Simulation summary

[r2SCAN+U] Cr2GdK2RbO8 (#5): average volume per atom = 16.6 Å^3/atom
[r²SCAN] Ni6Co6MnB (10-10) (#148): work function = 4.49 eV